First-principles data

Crystal & Symmetry & Functional & Total spin moment per formula unit [μB] \\
\hline
VPd3Au2 & Cmmm & r²SCAN & 0.00 \\